When TiMo in No. 65 is calculated with DFT (PBEsol), the calculated density is 7.76 g/cm^3, the energy above the convex hull of competing phases is 41 meV atom⁻¹ and the D(E$_{F}$) is 1.13 per eV per atom. We ran r2SCAN meta-GGA on UWB4 in Cmmm and found that its square root of the a-axis mean-square displacement of U at 298 K is 0.047 Å, its u$_{rms}$(U) along b at 298 K is 0.046 Å, its root-mean-square displacement of uranium along the c axis at 298 K is 0.045 Å, its square root of the a-axis mean-square displacement of W at 298 K is 0.043 Å, its u$_{rms}$(W) along b at 298 K is 0.048 Å and its root-mean-square displacement of tungsten along the c axis at 298 K is 0.042 Å.